DFT results

Task: estimate the r²SCAN+rVV10 result for C17H11NdO11 in P-1.
Answer: C44 14.4 GPa, C55 27.2 GPa, C66 18.2 GPa, C14 -1.3 GPa, C15 -5.9 GPa and C16 9.2 GPa

Q: What does r²SCAN give for Sc2RuIn in P4/mmm?
A: The C11 is 205 GPa, the C12 is 52.1 GPa, the C13 is 78.3 GPa, the C33 is 110 GPa, the C44 is 68.4 GPa and the C66 is 56.4 GPa.

Q: What does r²SCAN give for NaAlGe in P4/nmm?
A: The C11 is 102 GPa, the C12 is 22.4 GPa, the C13 is 17.5 GPa, the C33 is 67.3 GPa, the C44 is 23.1 GPa and the C66 is 20.6 GPa.

Task: estimate the r²SCAN+rVV10 result for C8H6AgN3O2 in P2_1/c.
Answer: C44 13.3 GPa, C55 12.0 GPa, C66 3.5 GPa, C15 -2.5 GPa, C25 -3.6 GPa and C35 -9.0 GPa

Q: What does r²SCAN give for MnPd6Bi in P4/mmm?
A: The C11 is 192 GPa, the C12 is 134 GPa, the C13 is 133 GPa, the C33 is 183 GPa, the C44 is 63.0 GPa and the C66 is 62.6 GPa.

Task: estimate the r²SCAN result for BaSr8In2 in C2/m.
Answer: C11 17.1 GPa, C12 13.2 GPa, C13 8.1 GPa, C22 24.8 GPa, C23 12.2 GPa and C33 24.7 GPa

Q: What does r²SCAN+U give for MnFeO4 in P2/c?
A: The C44 is 96.4 GPa, the C55 is 100 GPa, the C66 is 115 GPa, the C15 is 15.7 GPa, the C25 is 19.7 GPa and the C35 is -19.9 GPa.

Q: What does r²SCAN+rVV10 give for Cs2PaBr2Cl4 in C2/m?
A: The C46 is -0.2 GPa.